First-principles data

Sr3AlV2O9 [P-3m1]; r²SCAN; mean local plus induced spin moment per V atom 0.50 Bohr magnetons
Ti3NbC4 [Cmmm]; r²SCAN; ratio of the second-largest to the largest principal plasma energy 0.99; planar-surface αs 51 %; luminous transmittance in daylight (10 nm film) 26 %; plasmonic figure of merit −ε′/ε″ at 633 nm 0.00; spectral reflectance at 633 nm 43 %; reflectance contrast between polarisations at 633 nm 1 points
Bi2NiMnO6 [C2/c], at a temperature of 600 K; r2SCAN+U; lattice thermal conductivity along the a axis 1.6 W/m-K; κ_lat (b axis) 1.5 W/m-K; lattice thermal conductivity along the c axis 1.5 W/m-K
Sc3Zn3Al [Imm2]; r²SCAN; compression modulus 81 GPa
Mg2AgSn [P21/m]; r²SCAN; unscreened plasma frequency 5.24 eV; rms electron group velocity at EF 9.08 ×10⁵ m/s; ρλ 17.3 ×10⁻¹⁶ Ω m²; min. plasma freq. 3.63 eV; ħω_p (max) 6.15 eV; ρλ product along the best axis 13.7 ×10⁻¹⁶ Ω m²
Ti2NbV2Fe [C2/m], (100) biaxial strain, ε = -3%; PET-OMat-S (machine-learned potential); frequency of the lowest Γ-point optical mode (negative values denote imaginary frequencies) 110.5 cm⁻¹
Sc2HfP3 (1 0 -1) surface [C2/m], Sc2HfP3 termination above Sc2HfP3; r²SCAN; work function Φ 3.8 eV
CuAlTe2 (110) covered by AgInSe2 (110); r2SCAN+rVV10; work of separation (WoS) 1.04 J m-2; minimum distance across the interface 2.38 angstrom; interface dipole barrier 0.11 eV
inverse spinel MgFe2O4 [Imma]; B3LYP; highest zone-center phonon frequency with LO-TO splitting 707 cm⁻¹
AgIn2 [Fm-3m]; r²SCAN; lattice parameter a 6.613 angstrom; mass density 7.750 g/cm³; average nearest-neighbor distance 2.864 angstrom; mean bond length at the Ag site for 8-fold coordination 2.864 angstrom
NiGa2O4 [Imma]; r2SCAN+U; maximum sphere-projected spin moment 1.69 Bohr magnetons; energy change from the most favourable altermagnetic order to the most favourable competing order -12 meV per magnetic atom
BaCaPd2O6 [Amm2]; GGA-PBEsol (remark: without LO-TO splitting); highest Γ-point phonon frequency 629 cm⁻¹